KAgFeBr5 (#15) by r2SCAN+U+rVV10 -> E_above_hull 36 meV atom⁻¹, density ρ 3.95 g cm⁻³
Tl2In2TeSe3 (#42) by r2SCAN+rVV10 -> E_above_hull 11 meV atom⁻¹, cohesive energy of the solid 3.18 eV per atom, density ρ 7.13 g cm⁻³, E_form (SOC) -0.569 eV per atom
Ba2EuPuO6 (P21/c) by DFT (r2SCAN) -> E_above_hull 0.0 meV atom⁻¹, cohesive energy of the solid 5.83 eV per atom, density ρ 7.65 g cm⁻³, E_form (SOC) -3.223 eV per atom
C2H7N5O4 (#14) by r2SCAN+rVV10 -> E_above_hull 412 meV atom⁻¹, cohesive energy of the solid 4.05 eV per atom, density ρ 1.78 g cm⁻³
CaCr4(PO4)4 (#1) by r2SCAN+U -> E_above_hull 96 meV atom⁻¹, density ρ 3.40 g cm⁻³
CsRb2BAs2 (#15) by r2SCAN+rVV10 -> E_above_hull 1 meV atom⁻¹, cohesive energy of the solid 2.99 eV per atom, density ρ 3.63 g cm⁻³
Zn2SnS4 (P-42m) by DFT (r2SCAN) -> E_above_hull 48 meV atom⁻¹, cohesive energy of the solid 3.30 eV per atom, density ρ 4.02 g cm⁻³, E_form (SOC) -0.722 eV per atom
KAsP2O8 (#147) by DFT (r2SCAN) -> E_above_hull 0.0 meV atom⁻¹, cohesive energy of the solid 4.82 eV per atom, density ρ 3.22 g cm⁻³
LiSrLaTeO6 (#216) by DFT (r2SCAN) -> E_above_hull 16 meV atom⁻¹, cohesive energy of the solid 5.18 eV per atom, density ρ 6.24 g cm⁻³, E_form (SOC) -2.512 eV per atom
RaZn2O3 (#139) by DFT (r2SCAN) -> E_above_hull 44 meV atom⁻¹, cohesive energy of the solid 4.10 eV per atom, density ρ 8.09 g cm⁻³, E_form (SOC) -1.941 eV per atom
C3H10CaCl2N2O4 (#2) by r2SCAN+rVV10 -> E_above_hull 90 meV atom⁻¹, cohesive energy of the solid 4.29 eV per atom, density ρ 1.73 g cm⁻³
SrLaMnFeO6 (#51) by r2SCAN+U -> E_above_hull 20 meV atom⁻¹, density ρ 6.21 g cm⁻³
ZnIn2GeO6 (#146) by DFT (r2SCAN) -> E_above_hull 45 meV atom⁻¹, cohesive energy of the solid 4.49 eV per atom, density ρ 6.88 g cm⁻³
K6O2S (#12) by r2SCAN+rVV10 -> E_above_hull 77 meV atom⁻¹, cohesive energy of the solid 2.75 eV per atom, density ρ 1.80 g cm⁻³
MgAl2Te2Se2 (#1) by r2SCAN+rVV10 -> E_above_hull 15 meV atom⁻¹, cohesive energy of the solid 3.72 eV per atom, density ρ 4.07 g cm⁻³, E_form (SOC) -0.899 eV per atom
LiNp2MoO8 (#65) by DFT (r2SCAN) -> E_above_hull 159 meV atom⁻¹, cohesive energy of the solid 5.98 eV per atom, density ρ 7.32 g cm⁻³, E_form (SOC) -2.752 eV per atom